According to DFT-r2SCAN, CaSi2B2O8 (P-1) has a conventional cell volume (26 atoms) of 216.6 Å³.
At the DFT-PBEsol level, Al2In3Ti3 (P-62m) shows a conventional cell volume of 144.9 Å³ and a number of formula units Z of 1.
According to DFT-r2SCAN, Pd8Rh (I4/mmm) has a conventional cell volume of 268.2 Å³, a number of formula units Z of 2 and a volume per atom of 14.90 Å³.
At the DFT-r2SCAN level, Mn2LaBaO6 (R32) shows a conventional cell volume (hexagonal axes) of 356.4 Å³ and a number of formula units Z of 3.
According to DFT-PBEsol, In4Ni8Ca3 (P63mc) has a conventional cell volume of 504.3 Å³ and a number of formula units Z of 2.
At the DFT-r2SCAN level, bismuth orthoniobate (P-4m2) shows a conventional cell volume of 74.80 Å³ and a number of formula units Z of 1.
According to DFT-PBEsol, Cd5Se2Te3 (I-4m2) has a conventional cell volume of 633.1 Å³, a number of formula units Z of 2 and a volume per atom of 31.65 Å³.
According to r2SCAN+rVV10, sodium yttrium chloride (Fddd) has a conventional cell volume (Z = 8) of 2066 Å³.
According to r2SCAN0, GeHfO3 (R3m) has a conventional cell volume (hexagonal axes) of 205.5 Å³, a number of formula units Z of 3 and a volume per atom of 13.70 Å³.
According to DFT-PBEsol, MnCoFe6 (Pmm2) has a conventional cell volume of 78.81 Å³ and a number of atoms in the cell of 8.
At the PET-OMat-S+D3(BJ) (machine-learned potential) level, C6H12N2PdS4 (P-1) (remark: doubtful: it relaxed to a cell whose proportions differ from the given one's by over 8%) shows a conventional cell volume of 277.6 Å³ and a number of atoms in the cell of 25.
According to PBE+D3(BJ), NbWMo2O8 (P1) has a conventional cell volume of 139.7 Å³ and a number of formula units Z of 1.
According to DFT-HSE06, Al2Ag2STe3 (C2) has a conventional cell volume of 451.5 Å³ and a number of formula units Z of 2.
According to Stillinger-Weber (force field), Zn2Hg2CdTe5 (Imm2) has a conventional cell volume of 630.3 Å³, a number of atoms in the cell of 20 and a volume per atom of 31.51 Å³.
According to PET-MAD-S 1.6 (machine-learned potential), SnCaBeSiP4 (I-4) has a conventional cell volume of 357.5 Å³ and a number of formula units Z of 2.
According to PET-OMat-S (machine-learned potential), HfGe2Si3N8 (Cm) has a conventional cell volume (28 atoms) of 278.6 Å³.